DFT results

[r²SCAN+rVV10] Si(SO4)2 (C2/m), evaluated at temperature T = 300 K: frequency below which heat is carried (50%) = 132 cm-1, frequency below which heat is carried (90%) = 286 cm-1
[r²SCAN + SOC] LaAuSb2 (P4/nmm), hole carriers (remark: The undoped crystal's own electrons and holes change the coefficient by 10 μV/K or more up to 10²¹ per cm³ at 300 K, up to 10²¹ at 600 K and up to 10²¹ at 900 K, and the second set's often at heavier doping and lower temperature too. Those values, of which some even have their sign reversed, hang on the overlap, and on giving electrons and holes the same relaxation time. r2SCAN can close a real gap. HSE06 gives these bands no gap): Seebeck coefficient at 600 K (doping 1e+19 per cm³) = -23 μV/K, Seebeck coefficient at 600 K (doping 1e+21 per cm³) = -34 μV/K
[r2SCAN] a-GeSbSe (atomic ratio Ge:Sb:Se = 31:31:38) (remark: a learned potential made the glass): static dielectric constant = 26.025
[r²SCAN+rVV10 shifted to the HSE06 gap] RbTlHfS3 (P21/m): refractive index at long wavelengths = 2.56, electronic permittivity = 6.54, refractive index at 589 nm = 2.83, birefringence at long wavelengths = 0.182, birefringence at 589 nm = 0.276, onset of direct absorption at 1 per μm = 2.29 eV
[r2SCAN] RhAsS (Pca21): Frohlich binding (hole) = 5 meV, Frohlich binding (electron) = 5 meV
[r²SCAN+rVV10] tetragonal HfO2 (001) (distorted by relaxation)/NiSi (001) junction (remark: this method missed its lab check): static permittivity of the film's bulk crystal along the normal = 16.9, electronic permittivity of the film's bulk crystal along the normal = 4.48
[r²SCAN+rVV10] SiO2 (100) (P41212)/GeAsSe (001) junction, coincidence cell 2: shortest distance across = 2.09 Å
[r2SCAN] Th4N4BrF3 (I4mm): lowest optical phonon at the zone centre (negative if imaginary) = -99.43 cm⁻¹, mean electronic relative permittivity = 5.101, long-wavelength refractive index (mean over directions) = 2.259, birefringence (extraordinary less ordinary index) = -0.242
[r²SCAN+rVV10] CuTe2Se2 (C2/c): interband ε2 (0.5 eV) = 60, interband ε2 (0.75 eV) = 25, interband ε2 (1 eV) = 17, interband ε2 (1.25 eV) = 13, interband ε2 (1.5 eV) = 16, interband ε2 (2 eV) = 11
[WC] CsPb2F5 (I4/mmm), uniaxially strained by -1.6% along [100]: volume = 18.9 Å³ per atom
[band alignment in G0W0 (on r²SCAN's bands)] ordered In0.5Ga2.5O4F (001) surface (C2/m), atoms: as cut: surface ionisation energy by G0W0 = 10.74 eV, surface electron affinity by G0W0 = 6.30 eV
[GFN1-xTB (tight binding)] B2AsN (P-4m2), +1.5% equibiaxial strain in (001): energy relative to the unstrained cell = 5.626 meV/atom, mean in-plane stress, positive in tension = 6.153 GPa